Computed values

| Formula | Space group | Theory | E_f [eV per atom] |
|---|---|---|---|
| strontium gallium selenide SrGa4Se7 | #15 | r²SCAN | -0.95 |
| V5CrRu4 | P4/mmm | HSE06 | -0.28 |
| C26H36MnN2O14 | #2 | r2SCAN+rVV10 | -0.49 |
| intermetallic CaAuZn2Ga | #44 | r²SCAN | -0.46 |
| intermetallic CoPtZnGa | #216 | r²SCAN | -0.40 |
| Cu2AsBr5 | P1 | r2SCAN+rVV10 | -0.33 |
| NaBaP3O9 | P212121 | r2SCAN0 | -2.69 |
| cesium calcium magnesium arsenide Cs2CaMgAs2 | #115 | r2SCAN+rVV10 | -0.95 |
| bismuth | #167 | r2SCAN+rVV10 | 0.10 |
| scandium indium nitride ScInN | #166 | SevenNet-0 (machine-learned potential) | -0.98 |
| AsBiSe5Sn2 | #36 | PBEsol | -0.24 |
| YbP | Fm-3m | PBEsol | -1.25 |
| orthorhombic calcium ferrate(IV) | - | r2SCAN+U | -2.23 |
| tantalum niobium indium carbide Ta4Nb2In3C3 | #15 | r²SCAN | -0.49 |
| Cd5S2Te4Zn | #156 | r²SCAN | -0.62 |
| intermetallic CrFe | #129 | r²SCAN | 0.15 |